Computed values

Formula  Symmetry  Functional  Gain of a spin spiral over the lowest collinear order [meV per magnetic atom]  Period of the spin spiral [Å]  Angle from collinear of the spiral's nearest spins that turn [°]  Twist of the spin spiral [° per nm]
V<sub>2</sub>Mg<sub>3</sub>O<sub>5</sub>  #71  r2SCAN+U  6.5  8  71  479